compound  symmetry  functional  longitudinal sound velocity along the fastest direction [km/s]  lowest elastic wave velocity along any direction [km/s]
InAsO3  R3m, No. 160  r2SCAN  5.78  1.83